Computed values

Crystal, Space group, Theory, Calculated band gap [eV]
tetragonal HfNiSi2, "P4/nmm, no. 129", r2SCAN-L, 0.0